Task: estimate the EAM (force field) result for Mo1 Pt1 (Pmma).
Answer: cell volume (4 atoms) 63.84 Å³

Q: What does r²SCAN give for B1 Pd2 (Pnnm)?
A: The conventional cell volume (6 atoms) is 76.08 Å³.

Q: What does r²SCAN give for Ag2 P1 (P6/mmm)?
A: The unit cell volume is 52.62 Å³ and the number of atoms in the cell is 3.

Task: estimate the r²SCAN result for FeTeSe (P213).
Answer: volume of the unit cell 266.3 Å³ and number of formula units Z 4

Q: What does GGA-PBEsol give for Pb1 S1 Se3 Zn3 (P3m1)?
A: The unit cell volume (8 atoms) is 196.6 Å³ and the volume per atom is 24.58 Å³.

Q: What does GGA-PBEsol give for Fe1 Mn2 Ni1 O6 (R3) (remark: not the ground state; doubtful: the cell isn't fully relaxed)?
A: The volume of the unit cell (hexagonal axes, 30 atoms) is 282.7 Å³.

Task: estimate the r²SCAN result for CoPSe (cobalt phosphoselenide) (P2₁3).
Answer: unit cell volume (Z = 4) 174.0 Å³

Task: estimate the r²SCAN result for Mg1 O3 V1 (Cmcm).
Answer: unit cell volume 276.6 Å³ and number of formula units Z 4

Q: What does HSE give for Hg1 Mg1 S1 Te3 Zn2 (Amm2)?
A: The unit-cell volume is 466.8 Å³ and the number of atoms in the cell is 16.

Task: estimate the r²SCAN result for K2 O5 Pu1 Rb1 (Immm).
Answer: unit cell volume (Z = 2) 330.7 Å³

Task: estimate the HSE result for rock salt zinc sulphide.
Answer: volume of the unit cell (8 atoms) 130.9 Å³ and volume per atom 16.37 Å³

Q: What does GGA-PBEsol give for N2 Nb1 Ta1 (Imm2)?
A: The unit cell volume is 85.19 Å³ and the number of formula units Z is 2.

Task: estimate the r²SCAN result for ScMgNb (P4/nmm).
Answer: unit cell volume (Z = 2) 130.1 Å³

Task: estimate the r²SCAN result for Cu5 Pd1 Sc6 (Cmmm).
Answer: conventional cell volume 410.6 Å³ and number of atoms in the cell 24

Q: What does PET-MAD-S 1.6 (machine-learned potential) give for AuCuSn2 (R-3)?
A: The unit cell volume (hexagonal axes, 36 atoms) is 751.5 Å³ and the volume per atom is 20.87 Å³.

Task: estimate the rMS-RPBEl result for Heusler Co2MnGa (Fm-3m).
Answer: conventional cell volume 183.0 Å³ and number of formula units Z 4

Q: What does HSE give for wurtz-stannite Ag₂CdSiS₄?
A: The volume of the unit cell (16 atoms) is 360.2 Å³ and the volume per atom is 22.51 Å³.

Q: What does vdW-DF-cx give for ordered MnSe₀.₅Te₀.₅ (P2/m)?
A: The volume of the conventional unit cell (4 atoms) is 84.41 Å³ and the volume per atom is 21.10 Å³.

Task: estimate the r²SCAN result for Al1 Cu1 In4 Te8 (P4̄2m).
Answer: cell volume V 481.7 Å³, number of atoms in the cell 14 and volume per atom 34.41 Å³

Task: estimate the PET-OMAD-S (machine-learned potential) result for Sb4 Se3 Te3 (P1̄).
Answer: unit cell volume 288.9 Å³ and number of formula units Z 1

Task: estimate the GGA-PBEsol result for Pt1 Zn8 (I4/mmm).
Answer: unit cell volume 248.5 Å³ and number of atoms in the cell 18

Task: estimate the MS-B86bl result for Ag2 Ru1 Sc3 (P4/mmm).
Answer: unit cell volume (Z = 1) 113.5 Å³ and volume per atom 18.92 Å³

Task: estimate the r²SCAN result for LaYAu2 (Amm2).
Answer: unit cell volume 206.0 Å³ and number of formula units Z 2

Task: estimate the GGA-PBEsol result for Si4 Ti1 W1 Zr2 (Pm).
Answer: cell volume (Z = 1) 125.3 Å³

Q: What does r²SCAN give for Nb3 O8 Zr1 (Cmmm)?
A: The volume of the unit cell is 250.5 Å³ and the number of formula units Z is 2.

Q: What does HSE give for Al₂Te₃ (aluminium telluride) (Cc)?
A: The volume of the conventional unit cell is 647.0 Å³, the number of atoms in the cell is 20 and the volume per atom is 32.35 Å³.

Task: estimate the HSE result for Ba2 O7 Sb2 (Imma).
Answer: unit cell volume (44 atoms) 647.3 Å³

Q: What does GGA-PBEsol give for Ca1 P4 Ru4 Sr3 (I4mm)?
A: The conventional cell volume is 544.8 Å³ and the number of atoms in the cell is 24.

Q: What does HSE give for ordered Ga₀.₅Al₀.₅As (Pna2₁)?
A: The unit cell volume (16 atoms) is 367.2 Å³ and the volume per atom is 22.95 Å³.

Q: What does HSE give for Bi1 Ga2 Sb5 Sn2 Zn2 (C2)?
A: The volume of the unit cell (24 atoms) is 752.6 Å³ and the volume per atom is 31.36 Å³.

Q: What does HSE give for Ag1 N1 Sr6 (C2/m)?
A: The volume of the conventional unit cell (Z = 2) is 652.0 Å³.

Q: What does GGA-PBE give for Al1 In1 P1 Sb1 (R3m)?
A: The volume of the unit cell (hexagonal axes) is 336.2 Å³ and the number of atoms in the cell is 12.